DFT results

CoCu2 (#139) by EAM (force field) => elastic tensor component C44 84.38 GPa, ν_H 0.308
rocksalt CdO, same cell size and shape as CaO by rev-vdW-DF2 => elastic tensor component C44 45.66 GPa, ν_H 0.331, longitudinal wave speed c_L in a polycrystal 4.669 km s⁻¹, speed of sound (shear waves, polycrystal) 2.347 km s⁻¹, Debye characteristic temperature from elastic data 325.1 K [lab value: unstrained CdO (NaCl structure, Fm-3m): Debye temperature 255 K (diffraction, divalent-ion scattering factors, X-ray Debye-Waller factors)]